DFT results

Q: What does AM05 give for HfP$_2$V$_3$ (I4mm)?
A: The average volume per atom is 14 Å3/atom.

Q: What does optB88-vdW give for Hf3Pt2FeAl3 (P-62m)?
A: The total magnetic moment per atom is 0.1 μB per atom.